Simulation summary

Compound; Symmetry; Functional; Result
ScMgRhGa; F-43m; r²SCAN; "electrons per atom (filled shells, Sc 3d) 1.9; band centre from the Fermi level (filled shells, Sc 3d) -2.08 eV; electrons per atom (filled shells, Rh 4d) 8.6; band centre from the Fermi level (filled shells, Rh 4d) -2.31 eV; electrons per atom (filled shells, Ga 4s) 1.4; band centre from the Fermi level (filled shells, Ga 4s) -6.79 eV"
CdMoF₆; R3̄, No. 148; r2SCAN+U; "electrons per atom (filled shells, Cd 4d) 9.9; band centre from the valence band top (filled shells, Cd 4d) -6.77 eV; electrons per atom (filled shells, Mo 4d) 3.4; band centre from the valence band top (filled shells, Mo 4d) -3.75 eV; electrons per atom (filled shells, F 2p) 5.6; band centre from the valence band top (filled shells, F 2p) -4.22 eV"